1. SnV4O12 (space group C2), at 300 K: r²SCAN percentage ratio of third-order to harmonic forces under classical thermal sampling 15